r²SCAN gives Sr2CuGaO3S (P4/nmm) an energy above hull (E_hull) of 15 meV/atom, an E_coh of 4.94 eV/atom and a theoretical density of 5.50 g cm⁻³.

r²SCAN predicts that BiGaV2O8 (P-3m1) has an energy above hull (E_hull) of 78 meV/atom, an E_coh of 5.24 eV/atom, a theoretical density of 5.10 g cm⁻³ and a formation energy E_f calculated with spin–orbit coupling (SOC) of -2.100 eV/atom.

r²SCAN+rVV10 gives Cs4AuHF2 (P2/m) an energy above hull (E_hull) of 69 meV/atom, an E_coh of 2.93 eV/atom, a theoretical density of 4.98 g cm⁻³ and a formation energy E_f calculated with spin–orbit coupling (SOC) of -1.531 eV/atom.

r²SCAN+U predicts that YCrSnO6 (Cc) has an energy above hull (E_hull) of 173 meV/atom, a theoretical density of 5.34 g cm⁻³ and a formation energy E_f calculated with spin–orbit coupling (SOC) of -2.349 eV/atom.

r²SCAN+U+rVV10 gives FePdBr7 (Pc) an energy above hull (E_hull) of 102 meV/atom and a theoretical density of 4.34 g cm⁻³.

r²SCAN gives BaRu(AsO4)2 (P-3) an energy above hull (E_hull) of 58 meV/atom, an E_coh of 4.74 eV/atom and a theoretical density of 5.06 g cm⁻³.

r²SCAN+rVV10 predicts that Rb2KAuO2 (Pnnm) has an energy above hull (E_hull) of 36 meV/atom, an E_coh of 3.14 eV/atom, a theoretical density of 5.23 g cm⁻³ and a formation energy E_f calculated with spin–orbit coupling (SOC) of -1.119 eV/atom.

r²SCAN gives La4Ti3O12 (P-1) an energy above hull (E_hull) of 84 meV/atom, an E_coh of 6.93 eV/atom and a theoretical density of 5.99 g cm⁻³.

r²SCAN+rVV10 predicts that lanthanum(III) selenide (La2Se3) (P-3m1) has an energy above hull (E_hull) of 98 meV/atom, an E_coh of 5.57 eV/atom and a theoretical density of 5.72 g cm⁻³. Experimentally, La2Se3 (I-43d) has a cohesive energy of 5.11 eV per atom (heats of formation) and a density of 6.32 g/cm³.

r²SCAN+rVV10 predicts that C3H16N6O2S3 (C2/c) has an energy above hull (E_hull) of 30 meV/atom, an E_coh of 3.89 eV/atom and a theoretical density of 1.55 g cm⁻³.

r²SCAN+rVV10 gives LiPaBr6 (C2) an energy above hull (E_hull) of 0.0 meV/atom, an E_coh of 3.80 eV/atom, a theoretical density of 4.74 g cm⁻³ and a formation energy E_f calculated with spin–orbit coupling (SOC) of -1.634 eV/atom.

r²SCAN predicts that BaIn2Si3O10 (P2_1/m) has an energy above hull (E_hull) of 0.0 meV/atom, an E_coh of 5.83 eV/atom and a theoretical density of 4.97 g cm⁻³.

r²SCAN+rVV10 predicts that Fr2AmBr4 (I4/mmm) has an energy above hull (E_hull) of 36 meV/atom, a theoretical density of 5.38 g cm⁻³ and a formation energy E_f calculated with spin–orbit coupling (SOC) of -1.975 eV/atom.

r²SCAN+rVV10 predicts that ordered Rb2AuI0.5Br0.5 (P2/m) has an energy above hull (E_hull) of 67 meV/atom, an E_coh of 2.72 eV/atom, a theoretical density of 4.61 g cm⁻³ and a formation energy E_f calculated with spin–orbit coupling (SOC) of -0.949 eV/atom.

r²SCAN+rVV10 predicts that Rb2KAu3Sb2 (R-3m) has an energy above hull (E_hull) of 26 meV/atom, an E_coh of 2.94 eV/atom, a theoretical density of 6.84 g cm⁻³ and a formation energy E_f calculated with spin–orbit coupling (SOC) of -0.477 eV/atom.

r²SCAN predicts that Rb4PmAc3O8 (R-3m) (remark: 4f levels left out) has an energy above hull (E_hull) of 11 meV/atom, a theoretical density of 6.51 g cm⁻³ and a formation energy E_f calculated with spin–orbit coupling (SOC) of -2.743 eV/atom.

r²SCAN gives half-Heusler DyPtSb (remark: 4f levels left out) an energy above hull (E_hull) of 0.0 meV/atom, a theoretical density of 11.24 g cm⁻³ and a formation energy E_f calculated with spin–orbit coupling (SOC) of -1.361 eV/atom.

r²SCAN+rVV10 predicts that BeSn2Br6 (C2/c) has an energy above hull (E_hull) of 54 meV/atom, an E_coh of 3.07 eV/atom, a theoretical density of 4.36 g cm⁻³ and a formation energy E_f calculated with spin–orbit coupling (SOC) of -0.871 eV/atom.

r²SCAN+rVV10 predicts that C14H14Cl2CuN2 (P-1) has an energy above hull (E_hull) of 206 meV/atom, an E_coh of 4.87 eV/atom and a theoretical density of 1.68 g cm⁻³.

r²SCAN gives Rb3SnF7 (Cm) an energy above hull (E_hull) of 48 meV/atom, an E_coh of 3.99 eV/atom, a theoretical density of 4.03 g cm⁻³ and a formation energy E_f calculated with spin–orbit coupling (SOC) of -2.926 eV/atom.

r²SCAN+rVV10 predicts that Rb3TeSe2 (P-62m) has an energy above hull (E_hull) of 35 meV/atom, an E_coh of 2.79 eV/atom, a theoretical density of 3.65 g cm⁻³ and a formation energy E_f calculated with spin–orbit coupling (SOC) of -1.057 eV/atom.

r²SCAN predicts that RaSr2MgSi2O8 (P-3m1) has an energy above hull (E_hull) of 0.0 meV/atom, an E_coh of 6.01 eV/atom, a theoretical density of 5.41 g cm⁻³ and a formation energy E_f calculated with spin–orbit coupling (SOC) of -3.241 eV/atom.

r²SCAN predicts that Fr2TlScF6 (Fm-3m) has an energy above hull (E_hull) of 0.0 meV/atom, a theoretical density of 6.39 g cm⁻³ and a formation energy E_f calculated with spin–orbit coupling (SOC) of -3.297 eV/atom.

r²SCAN+U gives columbite-type nickel metavanadate an energy above hull (E_hull) of 7 meV/atom and a theoretical density of 4.81 g cm⁻³.